{"formula": "rhombohedral Sn₂Ni₂TiZr", "sg": "No. 160", "xc": "r²SCAN", "magnetic moment per formula unit [μB]": 0.00}
{"formula": "monoclinic In₅P₃S₃", "sg": "No. 8", "xc": "r²SCAN", "magnetic moment per formula unit [μB]": 0.00}
{"formula": "Zr3IrCo2", "sg": "P-3m1", "xc": "OFR2", "remark": "not the ground state; doubtful", "magnetic moment per formula unit [μB]": 2.73}
{"formula": "rhombohedral CuAg₃Co₃", "sg": "No. 160", "xc": "LDA", "remark": "another spin order may be lower", "magnetic moment per formula unit [μB]": 4.82}
{"formula": "trigonal RhNiKCl₆", "sg": "No. 149", "xc": "r²SCAN", "remark": "another spin order may be lower", "magnetic moment per formula unit [μB]": 2.00}
{"formula": "triclinic Sr₄Y₂Se₁₂P₂", "sg": "No. 2", "xc": "r²SCAN", "magnetic moment per formula unit [μB]": 0.00}
{"formula": "orthorhombic Ni₃Co₂Fe₂", "sg": "No. 65", "xc": "r²SCAN", "remark": "another spin order may be lower", "magnetic moment per formula unit [μB]": 11.35}
{"formula": "orthorhombic PtNbGe", "sg": "No. 62", "xc": "r²SCAN", "magnetic moment per formula unit [μB]": 0.00}
{"formula": "rhombohedral SnCr₂MgO₆", "sg": "No. 146", "xc": "r2SCAN+rVV10", "remark": "another spin order may be lower", "magnetic moment per formula unit [μB]": 6.0}
{"formula": "orthorhombic Mn₂SrB₆", "sg": "No. 71", "xc": "r²SCAN", "magnetic moment per formula unit [μB]": 0.00}
{"formula": "orthorhombic Ir₃Pt₂CoFe₂", "sg": "No. 25", "xc": "GGA-PBEsol", "remark": "another spin order may be lower", "magnetic moment per formula unit [μB]": 7.38}
{"formula": "orthorhombic ThSiO", "sg": "No. 63", "xc": "r²SCAN", "magnetic moment per formula unit [μB]": 0.00}
{"formula": "rhombohedral Pb₃Tl₄Cs", "sg": "No. 166", "xc": "r²SCAN", "magnetic moment per formula unit [μB]": 0.00}
{"formula": "Sc2HfSe4", "sg": "Pm", "xc": "r2SCAN+rVV10", "remark": "the magnetic order is undecided", "magnetic moment per formula unit [μB]": 0.09}
{"formula": "trigonal Rb₂SeO₃", "sg": "No. 164", "xc": "r2SCAN+rVV10", "magnetic moment per formula unit [μB]": 0.00}
{"formula": "tetragonal V₂Ru₃O₁₀", "sg": "No. 136", "xc": "r²SCAN", "magnetic moment per formula unit [μB]": 0.04}
{"formula": "VFeNi2", "sg": "P4/mmm", "xc": "GGA-PBEsol", "remark": "doubtful", "magnetic moment per formula unit [μB]": 0.87}
{"formula": "tetragonal Pt₈CuMn", "sg": "No. 83", "xc": "r²SCAN", "remark": "not the ground state", "magnetic moment per formula unit [μB]": 5.33}
{"formula": "ZrNiBi", "sg": "F-43m", "xc": "r²SCAN", "magnetic moment per formula unit [μB]": 0.00}
{"formula": "orthorhombic FeSrBaO₄", "sg": "No. 63", "xc": "r2SCAN+U", "magnetic moment per formula unit [μB]": 4.00}
{"formula": "trigonal CdAg₁₂Ca₅Te₁₂", "sg": "No. 162", "xc": "HSEsol", "magnetic moment per formula unit [μB]": 0.00}
{"formula": "rhombohedral Bi₃Sn₃Au₂Mg", "sg": "No. 160", "xc": "r²SCAN", "magnetic moment per formula unit [μB]": 0.00}
{"formula": "trigonal SnVS₄", "sg": "No. 164", "xc": "LDA", "remark": "another spin order may be lower", "magnetic moment per formula unit [μB]": 0.99}
{"formula": "monoclinic RhNiSr₂O₅", "sg": "No. 9", "xc": "r2SCAN+U", "magnetic moment per formula unit [μB]": 0.00}